Computed values

compound, space group, method, remark, cell volume per atom [Å^3/atom]
TiPdNi2Ge2, P4mm, HISS, doubtful, 13.8